Task: estimate the DFT-r2SCAN result for Bi10Mo3O24 [C2].
Answer: energy separation between the two highest valence bands 0.01 eV